| formula | symmetry | theory | result |
|---|---|---|---|
| C12H14ClN5O2S | #2 | r2SCAN+rVV10 | ⟨V_Bader⟩(C) 9.0 Å³; ⟨V_Bader⟩(H) 5.1 Å³; ⟨V_Bader⟩(O) 17.2 Å³; ⟨V_Bader⟩(N) 14.1 Å³; ⟨V_Bader⟩(S) 33.3 Å³; ⟨V_Bader⟩(Cl) 29.4 Å³ |
| C22H24Cd2N10O12S2 | #2 | r2SCAN+rVV10 | ⟨V_Bader⟩(Cd) 14.5 Å³; ⟨V_Bader⟩(C) 10.1 Å³; ⟨V_Bader⟩(O) 15.0 Å³; ⟨V_Bader⟩(N) 12.2 Å³; ⟨V_Bader⟩(H) 5.9 Å³; ⟨V_Bader⟩(S) 21.2 Å³ |
| RuH | Fm-3m | r²SCAN | ⟨V_Bader⟩(Ru) 13.0 Å³; ⟨V_Bader⟩(H) 2.6 Å³ |
| Sn3AsSCl | #11 | r2SCAN+rVV10 | ⟨V_Bader⟩(Sn) 24.6 Å³; ⟨V_Bader⟩(As) 26.9 Å³; ⟨V_Bader⟩(S) 27.5 Å³; ⟨V_Bader⟩(Cl) 28.8 Å³ |